Computed values

compound	space group	method	result
NaAg₃Cl₄	I4̄2m	r2SCAN+rVV10	modulus of the chlorine nuclear quadrupole coupling e²Qq/h 13.8 MHz; highest nuclear quadrupole resonance frequency of chlorine 7.44 MHz
C11H14ClN3O3S	P-1	r2SCAN+rVV10	modulus of the chlorine nuclear quadrupole coupling e²Qq/h 5.90 MHz; highest nuclear quadrupole resonance frequency of chlorine 3.22 MHz
Ca₂NiGe	R3m	r2SCAN+rVV10	modulus of the germanium nuclear quadrupole coupling e²Qq/h 40.9 MHz; highest nuclear quadrupole resonance frequency of germanium 6.81 MHz
Ba₂MnScTe₅	Cmc2₁	r2SCAN+rVV10	modulus of the scandium nuclear quadrupole coupling e²Qq/h 5.91 MHz; highest nuclear quadrupole resonance frequency of scandium 1.15 MHz
Hf₃Re₂Zn	P4/mmm	DFT (r2SCAN)	modulus of the zinc nuclear quadrupole coupling e²Qq/h 3.76 MHz; highest nuclear quadrupole resonance frequency of zinc 1.13 MHz
ZnNiPtO₄	Imma	r2SCAN+U	modulus of the nickel nuclear quadrupole coupling e²Qq/h 21.8 MHz; highest nuclear quadrupole resonance frequency of nickel 10.9 MHz
TaCu₃Zn₂	P4/mmm	DFT (r2SCAN)	modulus of the zinc nuclear quadrupole coupling e²Qq/h 1.43 MHz; highest nuclear quadrupole resonance frequency of zinc 0.429 MHz
PdCuZn₃	Pnma	DFT (r2SCAN)	modulus of the copper nuclear quadrupole coupling e²Qq/h 10.5 MHz; highest nuclear quadrupole resonance frequency of copper 5.28 MHz
Ba₂AlSbTe₅	Cmc2₁	r2SCAN+rVV10	modulus of the antimony nuclear quadrupole coupling e²Qq/h 107 MHz; highest nuclear quadrupole resonance frequency of antimony 32.0 MHz
Y₂GeTaN₅	Cmc2₁	DFT (r2SCAN)	modulus of the tantalum nuclear quadrupole coupling e²Qq/h 678 MHz; highest nuclear quadrupole resonance frequency of tantalum 132 MHz
Hf₃Ti₇Ga₃Sb₃	P6̄2m	DFT (r2SCAN)	modulus of the gallium nuclear quadrupole coupling e²Qq/h 20.9 MHz; highest nuclear quadrupole resonance frequency of gallium 11.5 MHz; V_zz(Sb) 13.1 ×10²¹ V/m²; EFG asymmetry parameter η at the Sb site 0.51; modulus of the antimony nuclear quadrupole coupling e²Qq/h 172 MHz; highest nuclear quadrupole resonance frequency of antimony 49.2 MHz
Rb₂AlHF₄	P4/mmm	DFT (r2SCAN)	modulus of the aluminum nuclear quadrupole coupling e²Qq/h 5.77 MHz; highest nuclear quadrupole resonance frequency of aluminum 1.73 MHz; V_zz(H) 1.10 ×10²¹ V/m²; EFG asymmetry parameter η at the H site 0.00; modulus of the hydrogen nuclear quadrupole coupling e²Qq/h 0.076 MHz; highest nuclear quadrupole resonance frequency of hydrogen 0.057 MHz
Ca₅In₂Ga₂	Cmce	DFT (r2SCAN)	modulus of the gallium nuclear quadrupole coupling e²Qq/h 36.7 MHz; highest nuclear quadrupole resonance frequency of gallium 18.5 MHz
BaPt₂InSn	P2₁/m	DFT (r2SCAN)	modulus of the indium nuclear quadrupole coupling e²Qq/h 38.1 MHz; highest nuclear quadrupole resonance frequency of indium 6.29 MHz; V_zz(Sn) 6.10 ×10²¹ V/m²; EFG asymmetry parameter η at the Sn site 0.82
CuNbS₂	P6₃/mmc	DFT (r2SCAN)	modulus of the niobium nuclear quadrupole coupling e²Qq/h 37.9 MHz; highest nuclear quadrupole resonance frequency of niobium 6.32 MHz; V_zz(S) 2.23 ×10²¹ V/m²; EFG asymmetry parameter η at the S site 0.00; modulus of the sulfur nuclear quadrupole coupling e²Qq/h 3.75 MHz; highest nuclear quadrupole resonance frequency of sulfur 1.87 MHz
Cs₂LiTiF₆	C2/m	r2SCAN+U	modulus of the lithium nuclear quadrupole coupling e²Qq/h 0.136 MHz; highest nuclear quadrupole resonance frequency of lithium 0.072 MHz; V_zz(Ti) 9.77 ×10²¹ V/m²; EFG asymmetry parameter η at the Ti site 0.36; modulus of the titanium nuclear quadrupole coupling e²Qq/h 58.4 MHz; highest nuclear quadrupole resonance frequency of titanium 12.3 MHz
Rb₂KSbF₆	R3	DFT (r2SCAN)	modulus of the antimony nuclear quadrupole coupling e²Qq/h 247 MHz; highest nuclear quadrupole resonance frequency of antimony 74.1 MHz
Ni₃AsS	Pmc2₁	DFT (r2SCAN)	modulus of the sulfur nuclear quadrupole coupling e²Qq/h 3.09 MHz; highest nuclear quadrupole resonance frequency of sulfur 1.55 MHz
Sc₃ZrCo	C2/m	DFT (r2SCAN)	modulus of the cobalt nuclear quadrupole coupling e²Qq/h 12.2 MHz; highest nuclear quadrupole resonance frequency of cobalt 2.51 MHz
HfZrTiZn	P4mm	DFT (r2SCAN)	modulus of the zirconium nuclear quadrupole coupling e²Qq/h 7.22 MHz; highest nuclear quadrupole resonance frequency of zirconium 2.17 MHz; V_zz(Ti) 0.98 ×10²¹ V/m²; EFG asymmetry parameter η at the Ti site 0.00; modulus of the titanium nuclear quadrupole coupling e²Qq/h 5.88 MHz; highest nuclear quadrupole resonance frequency of titanium 1.26 MHz
Ge(BF₄)₂	C2	r2SCAN+rVV10	modulus of the boron nuclear quadrupole coupling e²Qq/h 0.938 MHz; highest nuclear quadrupole resonance frequency of boron 0.514 MHz
Hf₂TiN₃	Immm	DFT (r2SCAN)	modulus of the titanium nuclear quadrupole coupling e²Qq/h 7.67 MHz; highest nuclear quadrupole resonance frequency of titanium 1.64 MHz
BiCuMgS₃	P2₁/m	DFT (r2SCAN)	modulus of the copper nuclear quadrupole coupling e²Qq/h 30.2 MHz; highest nuclear quadrupole resonance frequency of copper 15.4 MHz; V_zz(Mg) -1.90 ×10²¹ V/m²; EFG asymmetry parameter η at the Mg site 0.10; modulus of the magnesium nuclear quadrupole coupling e²Qq/h 9.12 MHz; highest nuclear quadrupole resonance frequency of magnesium 2.73 MHz
ScThI₆	P3̄1m	r2SCAN+rVV10	modulus of the thorium nuclear quadrupole coupling e²Qq/h 1405 MHz; highest nuclear quadrupole resonance frequency of thorium 421 MHz; V_zz(I) -14.7 ×10²¹ V/m²; EFG asymmetry parameter η at the I site 0.79; modulus of the iodine nuclear quadrupole coupling e²Qq/h 244 MHz; highest nuclear quadrupole resonance frequency of iodine 66.9 MHz
Rb2CaPu3O12	P-1	r2SCAN+U	modulus of the calcium nuclear quadrupole coupling e²Qq/h 3.59 MHz; highest nuclear quadrupole resonance frequency of calcium 0.735 MHz
CaPdZnGa₂	I4̄m2	DFT (r2SCAN)	modulus of the zinc nuclear quadrupole coupling e²Qq/h 0.852 MHz; highest nuclear quadrupole resonance frequency of zinc 0.256 MHz; V_zz(Ga) -1.78 ×10²¹ V/m²; EFG asymmetry parameter η at the Ga site 0.63; modulus of the gallium nuclear quadrupole coupling e²Qq/h 7.38 MHz; highest nuclear quadrupole resonance frequency of gallium 3.92 MHz
Rb₂ThF₇	C2/c	DFT (r2SCAN)	modulus of the thorium nuclear quadrupole coupling e²Qq/h 3073 MHz; highest nuclear quadrupole resonance frequency of thorium 837 MHz
Zn₃Ga₃Al	P6₃/m	DFT (r2SCAN)	modulus of the gallium nuclear quadrupole coupling e²Qq/h 5.21 MHz; highest nuclear quadrupole resonance frequency of gallium 2.67 MHz; V_zz(Al) 0.65 ×10²¹ V/m²; EFG asymmetry parameter η at the Al site 0.00; modulus of the aluminum nuclear quadrupole coupling e²Qq/h 2.29 MHz; highest nuclear quadrupole resonance frequency of aluminum 0.687 MHz
Pd2ZnAl4	P4/mmm	DFT (r2SCAN)	modulus of the aluminum nuclear quadrupole coupling e²Qq/h 4.23 MHz; highest nuclear quadrupole resonance frequency of aluminum 1.13 MHz
Rb₂CaYbSb₂	P4̄m2	r2SCAN+rVV10	modulus of the calcium nuclear quadrupole coupling e²Qq/h 1.50 MHz; highest nuclear quadrupole resonance frequency of calcium 0.321 MHz; V_zz(Sb) 4.38 ×10²¹ V/m²; EFG asymmetry parameter η at the Sb site 0.05; modulus of the antimony nuclear quadrupole coupling e²Qq/h 57.5 MHz; highest nuclear quadrupole resonance frequency of antimony 17.2 MHz
K2HgReCl8	P2/m	r2SCAN+rVV10	modulus of the rhenium nuclear quadrupole coupling e²Qq/h 307 MHz; highest nuclear quadrupole resonance frequency of rhenium 91.4 MHz
CsCoC4O4	I-4	DFT (r2SCAN)	modulus of the oxygen nuclear quadrupole coupling e²Qq/h 0.122 MHz; highest nuclear quadrupole resonance frequency of oxygen 0.036 MHz